First-principles data

r2SCAN run on cubic GaN finished: bulk modulus = 197 GPa [lab value: GaN (wurtzite, P63mc): bulk modulus = 204 GPa]
r2SCAN run on TiTaC2 [R-3m] finished: resistivity at 300 K = 15.0 μΩ cm
r2SCAN+rVV10 run on AsTeSe glass (atomic ratio As:Te:Se = 50:16:34) (remark: a learned potential made the glass) finished: harmonic heat capacity (100 K) = 0.211 J/(g K), harmonic heat capacity (150 K) = 0.248 J/(g K), harmonic heat capacity (200 K) = 0.266 J/(g K), harmonic heat capacity (250 K) = 0.276 J/(g K), harmonic heat capacity (300 K) = 0.281 J/(g K), harmonic heat capacity (400 K) = 0.287 J/(g K)
the RPA on formation and cohesion (on r2SCAN's orbitals) run on Ti3PtN [Pm-3m] finished: cohesive energy by the RPA = 6.05 eV per atom
HSE06 run on Li3NpPu2Te6 [C2/m] finished: calculated least direct gap = 1.52 eV
r2SCAN+rVV10 run on film of cubic TiIr3(110) on orthorhombic Sc2Se3(001) (remark: this method failed a lab check: work of separation) finished: work of separation = 2.30 J/m²
r2SCAN run on Ag3Ga2Al4 [P-1] finished: mean Bader charge (Ag) = -0.62 e, mean Bader charge (Ga) = -0.32 e, mean Bader charge (Al) = 0.63 e
r2SCAN run on Nb2Ru5GeB2 [P4/mbm] finished: interband ε2 (0.5 eV) = 36, interband ε2 (0.75 eV) = 7.4, interband ε2 (1 eV) = 8.1, interband ε2 (1.25 eV) = 17, interband ε2 (1.5 eV) = 24, interband ε2 (2 eV) = 28
HISS run on Na2Al2As3 [P2_1/c], +1.2% isotropic strain within the (010) plane finished: calculated smallest direct gap = 2.180 eV
r2SCAN run on Sc2CrFe3 [P63/mmc] finished: volume = 15.1 Å³/atom
HSE06 run on ordered Si0.5Ge0.4Sn0.1 [Imm2], at 2 gigapascals finished: calculated smallest direct gap = 0.626 eV
optB88-vdW run on Ca5Pd2 [P-1], Ta_Ca (4-fold site), 1 of 20 replaced (remark: doubtful: it includes the strain energy of another functional's geometry) finished: substitution energy = 2.40 eV
r2SCAN+U run on AgCuFeF6 [C2/c] finished: largest spin moment within a sphere = 4.05 μB
LDA run on Mg3Al2O6 [R3m] finished: electron effective mass = 0.35 m_e
r2SCAN+rVV10 run on CrMo2Se2S4 [R3m], at 300 K finished: cubic forces at classical thermal displacements percent of harmonic = 12, four phonon percent of heat carrying phonons scattering = 3, tunnelling percent of conductivity = 0.00
r2SCAN run on SrHfPtAu2 [Pmma] finished: formation energy = -0.90 eV/atom
r2SCAN+rVV10 run on film of pyrochlore Bi2Ru2O7(100) on tetragonal TiAlN2(001) [rock salt (100)] finished: work of separation = 2.10 J/m², shortest distance across = 1.75 Å, contact potential = 3.07 eV
r2SCAN run on ScRhZn2 [I4/mmm] finished: volume = 15.2 Å³/atom
r2SCAN+rVV10 run on P6222 TaGe2(0001) on P6/mmm TiB2(10-11) finished: work of separation = 3.35 J/m², shortest distance across = 2.20 Å, contact potential = -0.10 eV
HSE06 run on ordered Mg0.2Cd0.8Se0.4Te0.6 [R3m] (remark: without LO-TO splitting) finished: highest zone-center phonon = 274 cm-1
r2SCAN with spin–orbit coupling run on LaNiRuP2 [I-4m2] finished: orbital moments (spins along a, Ru) = -0.004 μB, orbital moments (spins along a, P) = 0.000 μB
r2SCAN+rVV10 run on Fd-3m MgAl2O4(100) on I-4 ZnGa2Se4(100) finished: shortest distance across = 1.85 Å, interface dipole = -1.15 eV
HSE06 run on Tm2O2(O2) [C2/m], temperature: 300 finished: lattice thermal conductivity along c at 300 K by the Boltzmann equation in HSE06 = 16.29 W/(m K)
r2SCAN run on La3RhGa3Sn2 [P-62m] finished: resistivity times mean free path along worst axis = 41.1 ×10⁻¹⁶ Ω m²
r2SCAN run on SnNbF6 [C2/m] finished: magnetic moment = 0.12 μB/atom
r2SCAN run on KZn13 [Fm-3c] finished: mean Bader basin volume (K) = 18.6 Å³, mean Bader basin volume (Zn) = 15.8 Å³
HSE06 with spin–orbit coupling run on CdTe [P6_422], p-type carriers finished: Seebeck coefficient at 600 K (doping 1e+18 per cm³) = 555 μV/K, Seebeck coefficient at 600 K (doping 1e+19 per cm³) = 358 μV/K, Seebeck coefficient at 600 K (doping 1e+20 per cm³) = 166 μV/K, Seebeck coefficient at 600 K (doping 1e+21 per cm³) = 41 μV/K
HSE06 run on BeO [P63mc], Na migration by the vacancy mechanism, wurtzite, on Be's site, paired with a vacancy of Be, charge -3 (remark: The guest and the vacancy have formal charges of one sign, so they may repel, and be kept together only by the definition) finished: migration barrier (within the (0 0 1) plane) = 1.89 eV
HSE06 with spin–orbit coupling run on Fe2P-type Pt2Ge, p-type carriers finished: Seebeck coefficient at 600 K (doping 1e+18 per cm³) = 5 μV/K, Seebeck coefficient at 600 K (doping 1e+19 per cm³) = 5 μV/K, Seebeck coefficient at 600 K (doping 1e+20 per cm³) = 5 μV/K, Seebeck coefficient at 600 K (doping 1e+21 per cm³) = 5 μV/K
HSE06 run on RbYS2 [R-3m], Rb_i finished: transition level above valence band (+1/0) = 3.20 eV, transition level below conduction band (+1/0) = 0.07 eV
r2SCAN+D3(BJ) run on SiCl3 [R-3] finished: volume = 28.3 Å³/atom
r2SCAN run on Ca2PdAl12 [P4/nbm] finished: volume = 19.6 Å³/atom